Calculated properties

## BiSbTe3 (No. 10), point defect Bi(Sb), defect formation energy minimized over growth conditions
r2SCAN+rVV10 with HSE06 band edges results
formation energy ΔE_f with the Fermi level at the center of the bandgap: -0.02 eV

## ordered Y2Mg0.5Zn0.5 (No. 123)
r2SCAN results
ω_p: 2.29 eV
root-mean-square Fermi velocity: 2.50 ×10⁵ m/s
figure of merit ρ_0λ: 25.9 ×10⁻¹⁶ Ω m²
smallest principal plasma frequency: 1.33 eV
maximum plasma frequency: 2.64 eV
ρ_0λ along the best axis: 19.7 ×10⁻¹⁶ Ω m²

## LaCu2Sb2O4S2 (No. 139)
r2SCAN+rVV10 results
unscreened Drude plasma frequency ħω_p: 1.78 eV
smallest principal value of unscreened ħω_p: 0.47 eV
energy of the lowest plasmon mode: 0.95 eV
transparency bandwidth above the plasmon resonance: 0.17 eV
percentage of solar radiation absorbed by an opaque slab: 74 %
visible transmittance T_vis at a film thickness of 10 nm: 62 %

## CaPd2Pt2Ag (No. 44)
r2SCAN results
D(E) averaged from about 0.2 eV below to about 0.2 eV above E_F: 0.551 states/eV per atom
G_H: 57.12 GPa
E_VRH: 151.1 GPa
VRH Poisson's ratio: 0.322
longitudinal wave velocity of the polycrystalline aggregate: 4.308 km/s
v_t (polycrystal): 2.206 km/s

## Cu3Cr8GeS16 (No. 160)
r2SCAN results
remark: metallic, and in good metals electrons carry most of the heat
ratio of bulk modulus to shear modulus: 2.39
longitudinal sound velocity v_L: 6.02 km/s
speed of sound (transverse waves): 3.12 km/s
Debye sound velocity v_D: 3.49 km/s
T_D: 402 K
minimum lattice thermal conductivity κ_min: 1.0 W/m-K

## Zr4GeC2S (P-6m2)
r2SCAN results
D(E) averaged from about 0.2 eV below to about 0.2 eV above E_F: 0.361 states/eV per atom

## i-MAX Zr2Cr4Al3C3
r2SCAN results
compression modulus: 150 GPa

## PtSbP (P21/c)
r2SCAN results
P 3p PDOS per atom integrated over occupied states: 3.6
occupied P 3p band center relative to the Fermi level: -4.30 eV